BaB4S7 in Pmn21
functional: r2SCAN
ω<sub>LO</sub>,max: 784 cm^-1

tetragonal Sr<sub>3</sub>GeO<sub>5</sub> in I4cm, #108
functional: r2SCAN
ω<sub>LO</sub>,max: 825 cm^-1

monoclinic Ba<sub>2</sub>FeScO<sub>5</sub> in P2<sub>1</sub>/m, #11
functional: r2SCAN+U and HSE06
ω<sub>LO</sub>,max: 737 cm^-1

rhombohedral BaGe<sub>7</sub>P<sub>12</sub> in R-3, #148
functional: r2SCAN
ω<sub>LO</sub>,max: 438 cm^-1